{"compound": "In2Sb2Te3SSe2", "space_group": "Pm", "method": "HSE06+D3(BJ)", "volume of the conventional unit cell [Å³]": 290.4, "number of formula units Z": 1}
{"compound": "Pt4Cd3Al", "space_group": "Fmmm", "method": "HSE", "unit cell volume [Å³]": 523.8, "number of formula units Z": 4}
{"compound": "Cs2UO4", "space_group": "I4/mmm, tetragonal", "method": "GGA-PBE", "unit cell volume (Z = 2) [Å³]": 301.1}
{"compound": "Al2HfTi2O9", "space_group": "R-3c, rhombohedral", "method": "r²SCAN", "unit cell volume (hexagonal axes) [Å³]": 845.9, "number of atoms in the cell": 84}
{"compound": "MgNiFeSnSe4", "space_group": "Pc, monoclinic", "method": "r²SCAN+rVV10", "unit cell volume (16 atoms) [Å³]": 345.4, "volume per atom [Å³]": 21.59}
{"compound": "CO2", "space_group": "Fd-3m", "method": "PBEsol+U", "unit cell volume (Z = 8) [Å³]": 250.7}
{"compound": "TlSrLaCuO5", "space_group": "P4mm, tetragonal", "method": "r²SCAN+U", "volume of the unit cell [Å³]": 126.4, "number of formula units Z": 1, "volume per atom [Å³]": 14.04}
{"compound": "Pb2TeSe", "space_group": "Pmc21, orthorhombic", "method": "rev-vdW-DF2", "cell volume [Å³]": 269.6, "number of formula units Z": 2}
{"compound": "K4ZnAs2", "space_group": "R-3m, rhombohedral", "method": "DFT-LDA", "conventional cell volume (hexagonal axes) [Å³]": 704.9, "number of formula units Z": 3, "volume per atom [Å³]": 33.57}
{"compound": "Rb2SnO2", "space_group": "P212121, orthorhombic", "method": "r²SCAN+rVV10", "cell volume V (20 atoms) [Å³]": 471.8}
{"compound": "CsPb(CO3)F", "space_group": "P-6m2, hexagonal", "method": "r²SCAN", "unit cell volume [Å³]": 126.6, "number of atoms in the cell": 7}
{"compound": "ordered In0.5Ga0.5Se", "space_group": "P3m1, trigonal", "method": "PET-OMAD-S+D3(BJ) (machine-learned potential)", "volume of the conventional unit cell (16 atoms) [Å³]": 402.5}